First-principles data

At the r2SCAN meta-GGA level, monoclinic Zn3(PO4)2·H2O in P21/c, #14 shows a cell volume (64 atoms) of 705.3 Å³.